First-principles data

compound, symmetry, lab value, theory, remark, formation energy [eV per atom]
orthorhombic Mn₃Zn₁₁, "Immm, No. 71", -, r2SCAN, -, -0.03
orthorhombic SiO₂, "Cmc2₁, No. 36", "SiO2 (cristobalite): formation enthalpy = -909.5 kJ/mol (298 K, marked uncertain)", vdW-DF-C09, doubtful: it includes the strain energy of another functional's geometry, -2.76